DFT-r2SCAN predicts that Nb3Co2Rh (space group Cm, no. 8) has an electronic DOS in a window of about ±0.4 eV centered on the Fermi energy of 1.011 states/eV per atom. MS-B86bl gives a neutral Zn-on-Au antisite defect (14-fold site) in Mg3Sc2Au2Zn (space group P-4m2, no. 115) (supercell size: 32 atoms) an electronic DOS in a window of about ±0.4 eV centered on the Fermi energy of 0.454 states/eV per atom. HISS predicts that a neutral Mo-on-Nb antisite (site 2 of 3) in Nb2MoN3 (space group P-6m2) (48-atom cell) has an electronic DOS in a window of about ±0.4 eV centered on the Fermi energy of 0.362 states/eV per atom. DFT-r2SCAN predicts that Co substituting for Ga in Mo2GaC MAX phase (sublattice concentration 1/8) has an electronic DOS in a window of about ±0.4 eV centered on the Fermi energy of 0.583 states/eV per atom, a spin polarization near EF of -9.45 %, a M_tot per cell of 2.752 μB and a largest local magnetic moment (spin contribution) of 2.045 μB.